Computed values

At the MACE-MPA-0 (machine-learned potential) level, BeCd3STe3 (P3m1, #156) shows a volume of the conventional unit cell of 247.6 Å³ and a number of formula units Z of 1.
At the DFT-r2SCAN level, Ga3La2Ni (Cm, #8) shows a unit cell volume of 257.3 Å³ and a number of atoms in the cell of 12.
At the PET-OMat-S (machine-learned potential) level, Hf3SeTe2 (R32, #155) shows a cell volume V (hexagonal axes) of 401.4 Å³ and a number of formula units Z of 3.
At the DFT-r2SCAN level, Br5ClIn2Tl2 (P1, #1) shows a conventional cell volume of 357.7 Å³ and a number of formula units Z of 1.
At the DFT-PBEsol level, Cd3Ag (Cmmm) (remark: doubtful: two programs disagree under PBEsol) shows a volume of the unit cell (Z = 2) of 153.9 Å³.
According to PET-OMAD-S (machine-learned potential), Mg2PdZn (P4/mmm) has a volume of the unit cell of 65.04 Å³ and a number of atoms in the cell of 4.
At the HSE12s level, Fe3Pt (R-3m, #166) shows a cell volume (hexagonal axes) of 167.1 Å³ and a number of formula units Z of 3.
At the revPBE level, ordered Al0.5Sc0.5N (C2/m, #12) shows a volume of the unit cell (16 atoms) of 164.1 Å³.